Computed values

At the r2SCAN+rVV10 level, F-43m SiGe(110) on F-43m CuCl(110) shows a work per unit area to separate the interface into two free surfaces of 1.10 J/m2, a minimum distance across the interface d_min of 2.27 Å and an interface dipole Δ of 0.485 eV.
At the r2SCAN+rVV10 level, a film of Ti(0001) [P63/mmc] on BaTi2O5(001) [C2] (remark: this method failed a lab check: work of separation) shows a work per unit area to separate the interface into two free surfaces of 1.63 J/m2.
According to r²SCAN, Co5 Ni1 Pt2 (Pbam) has a cell volume per atom of 12.1 Å3/atom.
At the dielectric-dependent PBE0 level, a-Y0.9Si0.1O1.55 deposited on 4H-SiC (remark: a learned potential made the glass) shows a calculated band gap of the dielectric of 6.02 eV.
At the r²SCAN level, Ti3InO (Cmcm) shows a lattice vibrational free energy at 50 K of 47 meV per atom, a lattice vibrational free energy at 100 K of 45 meV per atom, a lattice vibrational free energy at 200 K of 33 meV per atom, a lattice vibrational free energy at 298 K of 12 meV per atom, a lattice vibrational free energy at 600 K of -94 meV per atom and a lattice vibrational free energy at 1000 K of -292 meV per atom.
At the MACE-MPA-0 (machine-learned potential) level, Co1 Fe1 Ga1 Ru1 (P42/mmc) shows a relative energy E_rel (reference: F-43m ordering) of 14.75 meV per atom.
According to r²SCAN, Ag4 Al1 Zn7 (Cm) (remark: metallic, and in good metals electrons carry most of the heat) has a ratio of bulk to shear moduli (K/G) of 3.18, a v_l of 4.09 km s⁻¹, a transverse wave speed c_T of 1.93 km s⁻¹, a Debye velocity of 2.17 km s⁻¹, a Θ_D of 258 K and a minimum lattice thermal conductivity of 0.71 W/m·K.
At the r²SCAN level, Nb2Ru3Ge2 (R3m) shows a square root of the per-axis mean-square displacement (MSD) of Nb at 0 K of 0.032 Å, a square root of the per-axis mean-square displacement (MSD) of Ru at 0 K of 0.031 Å and a square root of the per-axis mean-square displacement (MSD) of Ge at 0 K of 0.038 Å.
At the r²SCAN level, N8 Sc5 Ti3 (R-3m) shows a (ρλ)_max (worst transport axis) of 12.5 ×10⁻¹⁶ Ω m².
According to r2SCAN+rVV10 with HSE06 band edges, Pnma ThS2(001) on Pnma ThSe2(001) has a VBO (ThS2 relative to ThSe2) of -0.801 eV and a CBO (ThS2 relative to ThSe2) of -0.204 eV.
According to r²SCAN, TiPt6Zn5 (C2/m) has a (ρλ)_max (worst transport axis) of 25.0 ×10⁻¹⁶ Ω m².
At the AM05 level, Al1 Cu2 W1 (P4/mmm) (remark: without LO-TO splitting) shows a maximum zone-center phonon frequency (no LO-TO splitting) of 310 cm⁻¹.
At the HSEsol level, Ga1 N3 Sc2 (Immm) (with the lattice vectors of Sc2AlN3) shows a calculated band gap of 1.84 eV.
At the HISS level, SrMn2As2 (P-3m1) (remark: not the ground state; doubtful: it relaxed to a cell whose proportions differ from the given one's by over 8%) shows a magnetic moment per atom of 2.00 μ_B/atom.
According to GGA-PBEsol, Ca2AgCuP2 (P-6m2) has a lowest optical phonon frequency at Γ (imaginary shown as negative) of 68.01 cm⁻¹.
According to r2SCAN+D4, Br1 S1 Ti1 (Pmmn) has a cell volume per atom of 22.2 Å3/atom.
At the r²SCAN level, V12Ga3Al (Pmmm) shows an Al 3p electron count per atom (filled states) of 2.6 and an occupied Al 3p band center relative to the Fermi level of -2.72 eV.
At the r2SCAN+rVV10 with HSE06 band edges level, I-42d AgAlS2(110) on Fd-3m Si(100), fit 4 shows a VBO (AgAlS2 relative to Si) of -1.22 eV and a CBO (AgAlS2 relative to Si) of 0.858 eV.
At the r²SCAN level, F3 Mg2 Nb1 O2 (Pmn21) shows a formation enthalpy of -3.31 eV per atom.
According to LDA, Cr1 Nb1 Pt6 (P-6m2) has a magnetic moment per atom of 0.37 μ_B/atom.
According to r²SCAN, C1 Ga1 Ta1 V1 (P63mc) has an unsigned quadrupole coupling constant (QCC) of V of 0.486 MHz, a highest-frequency V NQR line of 0.104 MHz, a Ga-site V_zz of -12.8 ×10²¹ V/m², an EFG asymmetry parameter η at the Ga site of 0.00, an unsigned quadrupole coupling constant (QCC) of Ga of 53.0 MHz and a highest-frequency Ga NQR line of 26.5 MHz.
According to r²SCAN, NbCo4Ga3 (R-3m) has a Nb 4d electron count per atom (filled states) of 4.3, an occupied Nb 4d band center relative to the Fermi level of -3.30 eV, a Co 3d electron count per atom (filled states) of 7.9, an occupied Co 3d band center relative to the Fermi level of -1.98 eV, a Ga 4s electron count per atom (filled states) of 1.1 and an occupied Ga 4s band center relative to the Fermi level of -7.61 eV.
According to r²SCAN, CaFe2Ge2 (C2/m) has a plasma frequency ω_p of 2.02 eV, an rms Fermi velocity ⟨v_F²⟩^(1/2) of 2.82 ×10⁵ m/s, a figure of merit ρ_0λ of 35.7 ×10⁻¹⁶ Ω m², a lowest plasma frequency ω_p of 1.47 eV, a largest principal value of ω_p of 2.30 eV and an electrical resistivity times electron mean free path (ρ·λ) for transport along the best axis of 28.8 ×10⁻¹⁶ Ω m².
According to r2SCAN+rVV10 with HSE06 band edges, NaF(100) [Fm-3m] on Cs2PtC2(11-20) [P-3m1] has a VBO (NaF relative to Cs2PtC2) of -5.44 eV and a CBO (NaF relative to Cs2PtC2) of 1.88 eV.
According to r2SCAN+rVV10, Bi4 Se1 Y5 (I4/m) has a 4d-projected local density of states at the Fermi level per eV per yttrium atom of 0.37, a 6s-projected local density of states at the Fermi level per eV per bismuth atom of 0.002, a 6p-projected local density of states at the Fermi level per eV per bismuth atom of 0.074 and a 4p-projected local density of states at the Fermi level per eV per selenium atom of 0.032.
According to r2SCAN+U, CaNpTiO6 (P-31c) has a Np local moment of 1.05 μ_B and an O local moment of -0.05 μ_B.
At the r2SCAN with HSE06 band edges level, Mg on Cu's site in delafossite YCuO2 (R-3m) shows an unpaired-spin count for q = +1 of 0.00, an unpaired-spin count for q = 0 of 1, an unpaired-spin count for q = -1 of 0.00, an unpaired-spin count for q = -2 of 1 and an unpaired-spin count for q = -3 of 0.00.
According to r²SCAN, O3 Pt1 Sr1 (Cmcm) (600 K) has an a-axis lattice thermal conductivity of a single 100 nm grain of 17 W/m·K, an intragrain lattice thermal conductivity along b for a grain size of 100 nm of 4.0 W/m·K and a single-grain lattice thermal conductivity κ_l (c axis, 100 nm grain) of 7.5 W/m·K.
At the PET-MAD-S 1.6 (machine-learned potential) level, As2 Hg1 Na2 Rb2 (R-3m) shows a lowest optical phonon frequency at Γ (imaginary shown as negative) of 25.26 cm⁻¹.
At the mBJ level, Sc2S2Te (Immm) shows a conduction-band effective mass of 0.93 mₑ.
At the r²SCAN level, Sc9MgIn2 (P4/mmm) shows a relative change in magnetic moment per unit volumetric strain, (dM/M)/(dV/V) of 0.33 and a bulk modulus (K) of 60.6 GPa.
At the r²SCAN level, ordered Sc3AsTe0.5Se1.5 (C2/m) shows a cell volume per atom of 21.4 Å3/atom.